First-principles data

According to r2SCAN+U, LaCrTeO6 (P-31c) has a thermal expansion coefficient along the a axis at 300 K of 4.5 10⁻⁶/K, a linear thermal expansion coefficient αb at 300 K of 4.5 10⁻⁶/K and a lattice thermal expansion coefficient (1/c)(dc/dT) at 300 K of 1.7 10⁻⁶/K.
At the r2SCAN+U level, perovskite GdTiO3 shows a thermal expansion coefficient along the a axis at 300 K of -0.6 10⁻⁶/K, a linear thermal expansion coefficient αb at 300 K of 14.5 10⁻⁶/K and a lattice thermal expansion coefficient (1/c)(dc/dT) at 300 K of 12.5 10⁻⁶/K.
According to DFT-r2SCAN, rhombohedral barium titanium oxide has a thermal expansion coefficient along the a axis at 300 K of 10.1 10⁻⁶/K, a linear thermal expansion coefficient αb at 300 K of 10.1 10⁻⁶/K and a lattice thermal expansion coefficient (1/c)(dc/dT) at 300 K of 9.5 10⁻⁶/K. Experiment gives BaTiO3 (P4mm) a linear thermal expansion coefficient of 15.7 10⁻⁶/K (single crystal, in the basal plane, 277 to 293 K) and a linear thermal expansion coefficient of 6.2 10⁻⁶/K (single crystal, along c, 277 to 293 K).
According to DFT-r2SCAN, ordered ZnSe0.5S0.5 (P3m1) has a thermal expansion coefficient along the a axis at 300 K of 8.1 10⁻⁶/K, a linear thermal expansion coefficient αb at 300 K of 8.1 10⁻⁶/K and a lattice thermal expansion coefficient (1/c)(dc/dT) at 300 K of 6.8 10⁻⁶/K.
According to r2SCAN+rVV10, AgGaTe2 (I-42d) has a thermal expansion coefficient along the a axis at 300 K of 11.7 10⁻⁶/K, a linear thermal expansion coefficient αb at 300 K of 11.7 10⁻⁶/K and a lattice thermal expansion coefficient (1/c)(dc/dT) at 300 K of -1.2 10⁻⁶/K. When it is measured, the linear thermal expansion coefficient is 4.2 10⁻⁶/K and the linear thermal expansion coefficient is -2.83 10⁻⁶/K (chalcopyrite, along c, 301 K, X-ray powder diffraction).
At the r2SCAN+U level, Ca5VO6 (C2/m) shows a thermal expansion coefficient along the a axis at 300 K of 10.9 10⁻⁶/K, a linear thermal expansion coefficient αb at 300 K of 11.6 10⁻⁶/K and a lattice thermal expansion coefficient (1/c)(dc/dT) at 300 K of 10.7 10⁻⁶/K.
At the DFT-r2SCAN level, Sr2Ti2As2OF2 (I4/mmm) shows a thermal expansion coefficient along the a axis at 300 K of 9.6 10⁻⁶/K, a linear thermal expansion coefficient αb at 300 K of 9.6 10⁻⁶/K and a lattice thermal expansion coefficient (1/c)(dc/dT) at 300 K of 13.2 10⁻⁶/K.
According to DFT-r2SCAN, CrB-type tungsten monoboride has a thermal expansion coefficient along the a axis at 300 K of 7.5 10⁻⁶/K, a linear thermal expansion coefficient αb at 300 K of 4.5 10⁻⁶/K and a lattice thermal expansion coefficient (1/c)(dc/dT) at 300 K of 4.7 10⁻⁶/K. When WB (I41/amd) is measured, the linear thermal expansion coefficient is 6.9 10⁻⁶/K (ceramic) and the linear thermal expansion coefficient is 6.9 10⁻⁶/K (293 to 2478 K, approximate).